Simulation summary

Ag4 Au5 in I4/mmm was studied in DFT (r2SCAN), where its distance between nearest silver atoms equals 2.82 Å and its distance between nearest gold atoms equals 2.82 Å.